First-principles data

With r2SCAN, we obtain for Y2PtAl6 (P-3m1) a volume of the conventional unit cell of 170.1 Å³ and a number of atoms in the cell of 9. Calculations on AgBiOTe (P4/nmm) with PBEsol yield a unit cell volume of 164.4 Å³ and a number of formula units Z of 2. With r2SCAN, we obtain for Zr2Au4ZnAl (P-3m1) a cell volume V of 147.4 Å³ and a number of atoms in the cell of 8. With SG4, we obtain for orthorhombic PbLi₂Se₃ (Imm2) a unit-cell volume of 310.1 Å³ and a number of formula units Z of 2. Calculations on InNbO4 (I41md) with r2SCAN yield a conventional cell volume (Z = 4) of 296.4 Å³. Calculations on tetragonal TaBaPN₄ (I4̄) with r2SCAN yield a cell volume of 248.4 Å³ and a number of atoms in the cell of 14. Calculations on orthorhombic Ga₂NiLa (Cmmm) with LDA yield a unit cell volume (Z = 4) of 297.7 Å³ and a volume per atom of 18.61 Å³. With AM05, we obtain for defect chalcopyrite Ga₂CdSe₄ a unit-cell volume of 362.6 Å³ and a number of atoms in the cell of 14. Calculations on rhombohedral Zr₃ON (R32) with SevenNet-0 (machine-learned potential) yield a cell volume V (hexagonal axes) of 431.2 Å³ and a number of formula units Z of 6. With r2SCAN, we obtain for rhombohedral PdCuLa₂O₆ (R3̄) a unit cell volume (hexagonal axes) of 365.7 Å³ and a number of formula units Z of 3. With r2SCAN, we obtain for orthorhombic Ga₂₀Zn₅O₂N₂₂ (Imm2) a unit-cell volume (98 atoms) of 1229 Å³. Calculations on Mg2BiN (Cmcm) with r2SCAN yield a cell volume (16 atoms) of 302.9 Å³. With optB86b-vdW, we obtain for 1T-TaSe₂ (P3̄m1) a unit cell volume of 65.37 Å³ and a number of atoms in the cell of 3. With SCAN, we obtain for Ca2MgNAs (P4/mmm) a conventional cell volume (5 atoms) of 95.76 Å³. Calculations on tetragonal W₂B (I4₁/amd) with r2SCAN yield a cell volume V of 293.8 Å³, a number of atoms in the cell of 24 and a volume per atom of 12.24 Å³. With PBEsol, we obtain for rhombohedral CSi₃ (R3m) a unit cell volume (hexagonal axes) of 170.5 Å³, a number of atoms in the cell of 12 and a volume per atom of 14.21 Å³. With PBE, we obtain for MnFe2CoNi2 (P2/m) a conventional cell volume (Z = 1) of 70.47 Å³ and a volume per atom of 11.74 Å³. With r2SCANh, we obtain for LiCuAl2S4 (Pc) a volume of the conventional unit cell (Z = 2) of 305.3 Å³. Calculations on Mg3PN (Pnma) with r2SCAN+rVV10 yield a volume of the unit cell of 286.6 Å³, a number of formula units Z of 4 and a volume per atom of 14.33 Å³. Calculations on cubic GaAg₃ (Pm3̄m) with r2SCAN yield a unit cell volume of 67.69 Å³ and a number of formula units Z of 1. Calculations on monoclinic Sn₂O₃ (P2₁/c) with PBEsol yield a conventional cell volume (20 atoms) of 277.7 Å³. Calculations on tetragonal InPdTi₂ (P4/mmm) with r2SCAN yield a cell volume (Z = 1) of 68.96 Å³ and a volume per atom of 17.24 Å³. With vdW-DF-cx, we obtain for rhombohedral SnRhKBr₆ (R3) a volume of the unit cell (hexagonal axes) of 777.9 Å³ and a number of atoms in the cell of 27. With r2SCAN, we obtain for TiNb2Ir9 (P-3m1) a unit cell volume (12 atoms) of 176.4 Å³. With r2SCAN, we obtain for trigonal VGd (P3̄m1) a unit cell volume (80 atoms) of 2030 Å³. With PET-MAD-S 1.6 (machine-learned potential), we obtain for hexagonal Zn₂ScTe₃H (P6̄m2) a unit cell volume of 145.7 Å³, a number of formula units Z of 1 and a volume per atom of 20.82 Å³. Calculations on monoclinic Ni₃Pt₄Pd₂Fe₃ (P2/m) with PET-OMat-S (machine-learned potential) yield a volume of the unit cell (12 atoms) of 163.4 Å³. Calculations on tetragonal Al₃AsSb₂ (I4̄m2) with PBE+D3 yield a unit cell volume (12 atoms) of 330.0 Å³. With PBE+D3(BJ), we obtain for monoclinic SnSSe (C2/m) a cell volume (Z = 4) of 290.4 Å³ and a volume per atom of 24.20 Å³. Calculations on trigonal Hg₂SrAs₂ (P3̄m1) with r2SCAN yield a unit cell volume of 131.9 Å³, a number of formula units Z of 1 and a volume per atom of 26.38 Å³. With r2SCAN+rVV10, we obtain for HfF4 (P21/c) a volume of the unit cell of 232.2 Å³ and a number of formula units Z of 4. Calculations on tetragonal InRh₃ (I4/mmm) with r2SCAN+rVV10 yield a volume of the conventional unit cell of 119.9 Å³, a number of atoms in the cell of 8 and a volume per atom of 14.99 Å³.